PBE0 gives a pair made of a strontium substitutional on hafnium and an yttrium substitutional on hafnium in hafnium(IV) oxide (HfO₂) (Pca2₁) (remark: the host may rearrange around Sr_Hf–Y_Hf(+1); the host may rearrange around Sr_Hf(+1)) a complex binding energy ((Sr_Hf–Y_Hf) (q = +1) formed from Sr_Hf (q = +1) + Y_Hf (q = 0), > 0 is attractive) of 0.43 eV.
HSE06 gives a pair made of a calcium substitutional on aluminum and an interstitial hydrogen atom in w-aluminium nitride a complex binding energy ((Ca_Al–Hᵢ) (q = +1) formed from Ca_Al (q = 0) + Hᵢ (q = +1), > 0 is attractive) of 1.10 eV, a complex binding energy ((Ca_Al–Hᵢ) (q = 0) formed from Ca_Al (q = -1) + Hᵢ (q = +1), > 0 is attractive) of 1.63 eV and a complex binding energy ((Ca_Al–Hᵢ) (q = -2) formed from Ca_Al (q = -1) + Hᵢ (q = -1), > 0 is attractive) of -0.25 eV.
PBE0 gives a pair made of a carbon substitutional on oxygen and a carbon substitutional on oxygen in alpha-aluminum(III) oxide (remark: C_O–C_O(+8) may not be converged; the host may rearrange around C_O–C_O(+8); C_O(+4) may not be converged; a level of C_O–C_O may be missing) a complex binding energy ((C_O–C_O) (q = +8) formed from C_O (q = +4) + C_O (q = +4), > 0 is attractive) of -2.11 eV.
HSE06 gives a pair made of a fluorine substitutional on oxygen and a lanthanum substitutional on hafnium in hafnium zirconate (HfZrO₄) (Pc) (ordered alloy structure) (remark: the host may rearrange around F_O–La_Hf(+2); the host may rearrange around La_Hf(+1)) a complex binding energy ((F_O–La_Hf) (q = +2) formed from F_O (q = +1) + La_Hf (q = +1), > 0 is attractive) of 0.09 eV.
HSE06 predicts that a pair made of a calcium monovacancy and interstitial fluorine in cubic calcium difluoride (remark: the host may rearrange around v_Ca–F_i(+1); the host may rearrange around v_Ca(+1); a lower state of v_Ca(+1) may be missing) has a complex binding energy ((V_Ca–Fᵢ) (q = +1) formed from V_Ca (q = +1) + Fᵢ (q = 0), > 0 is attractive) of 0.80 eV.